Calculations on Co₂FeMn (P4mm) with SevenNet-0 (machine-learned potential) yield a unit cell volume (4 atoms) of 41.66 Å³ and a volume per atom of 10.41 Å³. With DFT-LDA, we obtain for YLaB₈C₄ (I4/mmm) a unit cell volume (Z = 2) of 251.1 Å³. With DFT (PBEsol), we obtain for AlGa₄P₄As (Imm2) a unit cell volume (20 atoms) of 413.2 Å³ and a volume per atom of 20.66 Å³. With HSEsol+SOC, we obtain for SrCaZnTeO6 (Cm) a unit cell volume (20 atoms) of 237.9 Å³. Calculations on MoV₃ (Fm3̄m) with LAK yield a unit cell volume (16 atoms) of 230.6 Å³. With r2SCAN meta-GGA, we obtain for SnZrO₄ (P2/c) a unit cell volume (12 atoms) of 146.5 Å³. Calculations on RuSi53 (F-43m) with r2SCAN meta-GGA yield a unit cell volume of 4346 Å³ and a number of formula units Z of 4. With r²SCAN-L, we obtain for GaAlNa₂S₄ (I4̄2m) a unit cell volume of 313.8 Å³ and a number of formula units Z of 2.